DFT results

## ZrPtCoAl (space group No. 216)
LDA results
remark: not the ground state; doubtful
conventional cell volume (16 atoms): 235.4 Å³
volume per atom: 14.71 Å³

## RbPb2O6I (space group Fm-3m)
PBE results
volume of the conventional unit cell (40 atoms): 679.3 Å³
volume per atom: 16.98 Å³

## GaInN2 (space group No. 123)
PBE results
cell volume: 46.22 Å³
number of formula units Z: 1
volume per atom: 11.55 Å³

## TiNbRh2 (space group I4/mmm)
r2SCAN results
unit cell volume (8 atoms): 122.0 Å³

## AgSn2 (space group No. 139)
PBEsol results
unit cell volume: 136.7 Å³
number of formula units Z: 2

## NiScO3 (space group Cmcm)
r²SCAN+U results
volume of the conventional unit cell (Z = 4): 213.8 Å³

## Pd2CuAl4 (space group No. 123)
r2SCAN results
unit-cell volume: 105.8 Å³
number of formula units Z: 1

## KPtTl (space group P4/nmm)
r2SCAN results
volume of the unit cell (Z = 2): 171.4 Å³
volume per atom: 28.57 Å³

## MgLaAuGa (space group No. 216)
LDA results
volume of the unit cell: 342.5 Å³
number of atoms in the cell: 16
volume per atom: 21.40 Å³

## hexagonal zinc telluride (space group No. 186)
PBEsol+D3 results
conventional cell volume (Z = 2): 109.0 Å³

## SnGeO2 (space group No. 166)
r2SCAN results
conventional cell volume (hexagonal axes): 176.6 Å³
number of formula units Z: 3

## AcZrN2 (space group No. 129)
r2SCAN results
unit cell volume: 139.7 Å³
number of atoms in the cell: 8
volume per atom: 17.46 Å³

## Rb2MnPo2S6 (space group P63/mcm)
r²SCAN+rVV10 results
unit-cell volume: 620.2 Å³
number of atoms in the cell: 22

## RbClO4 (space group I-4)
r²SCAN+rVV10 results
unit cell volume (Z = 2): 187.8 Å³
volume per atom: 15.65 Å³

## Hf2MnVPt4 (space group Cmmm)
PET-OMat-S (machine-learned potential) results
volume of the unit cell: 256.8 Å³
number of atoms in the cell: 16

## SrCaAsCl (space group No. 47)
PBEsol+D3(BJ) results
cell volume V: 105.2 Å³
number of atoms in the cell: 4
volume per atom: 26.31 Å³